DFT results

non-crystalline 85TiO2-10BaO-5ZrO2 (mol%) was studied in r2SCAN+rVV10 (remark: a learned potential made the glass), where its minimum thermal conductivity κ_min at room temperature from the Cahill model equals 1.1 W m⁻¹ K⁻¹, its high-temperature minimum thermal conductivity (Cahill model) equals 1.3 W m⁻¹ K⁻¹, its longitudinal wave velocity equals 6.17 km/s and its shear wave velocity equals 3.16 km/s.
Within r2SCAN+rVV10, amorphous Si64C29O7 at 2.610 g/cm³ (remark: a learned potential made the glass) is found to have a minimum thermal conductivity κ_min at room temperature from the Cahill model of 1.4 W m⁻¹ K⁻¹, a high-temperature minimum thermal conductivity (Cahill model) of 1.8 W m⁻¹ K⁻¹, a longitudinal wave velocity of 8.81 km/s and a shear wave velocity of 5.38 km/s.
Within r2SCAN+rVV10, amorphous As29Ge22Sb10Te39 (remark: a learned potential made the glass; its conductivities tend to be high) is found to have a minimum thermal conductivity κ_min at room temperature from the Cahill model of 0.29 W m⁻¹ K⁻¹, a high-temperature minimum thermal conductivity (Cahill model) of 0.30 W m⁻¹ K⁻¹, a longitudinal wave velocity of 2.50 km/s and a shear wave velocity of 1.38 km/s.
amorphous Si oxynitride with 19% N was studied in r2SCAN+rVV10 (remark: a learned potential made the glass), where its minimum thermal conductivity κ_min at room temperature from the Cahill model equals 1.2 W m⁻¹ K⁻¹, its high-temperature minimum thermal conductivity (Cahill model) equals 1.5 W m⁻¹ K⁻¹, its longitudinal wave velocity equals 6.89 km/s and its shear wave velocity equals 4.09 km/s.
non-crystalline Sb17Sn5Se78 was studied in r2SCAN+rVV10 (remark: a learned potential made the glass; its conductivities tend to be high), where its minimum thermal conductivity κ_min at room temperature from the Cahill model equals 0.25 W m⁻¹ K⁻¹, its high-temperature minimum thermal conductivity (Cahill model) equals 0.25 W m⁻¹ K⁻¹, its longitudinal wave velocity equals 2.13 km/s and its shear wave velocity equals 1.13 km/s.
Within r2SCAN+rVV10, amorphous C64B18Si18 at 2.051 g/cm³ (remark: a learned potential made the glass) is found to have a minimum thermal conductivity κ_min at room temperature from the Cahill model of 1.5 W m⁻¹ K⁻¹, a high-temperature minimum thermal conductivity (Cahill model) of 2.3 W m⁻¹ K⁻¹, a longitudinal wave velocity of 9.75 km/s and a shear wave velocity of 5.79 km/s.
Within r2SCAN+rVV10, amorphous Sn29In28Ga26Si17 oxide (remark: a learned potential made the glass) is found to have a minimum thermal conductivity κ_min at room temperature from the Cahill model of 0.92 W m⁻¹ K⁻¹, a high-temperature minimum thermal conductivity (Cahill model) of 1.0 W m⁻¹ K⁻¹, a longitudinal wave velocity of 4.95 km/s and a shear wave velocity of 2.58 km/s.
amorphous Si63Ca37 oxide was studied in r2SCAN+rVV10 (remark: a learned potential made the glass), where its minimum thermal conductivity κ_min at room temperature from the Cahill model equals 1.0 W m⁻¹ K⁻¹, its high-temperature minimum thermal conductivity (Cahill model) equals 1.2 W m⁻¹ K⁻¹, its longitudinal wave velocity equals 5.60 km/s and its shear wave velocity equals 3.16 km/s.
amorphous Si73La27 oxide was studied in r2SCAN+rVV10 (remark: a learned potential made the glass), where its minimum thermal conductivity κ_min at room temperature from the Cahill model equals 0.89 W m⁻¹ K⁻¹, its high-temperature minimum thermal conductivity (Cahill model) equals 0.98 W m⁻¹ K⁻¹, its longitudinal wave velocity equals 4.91 km/s and its shear wave velocity equals 2.75 km/s.